ScRhTe (F-43m) | HSE06 hybrid DFT | calculated E_gap 0.99 eV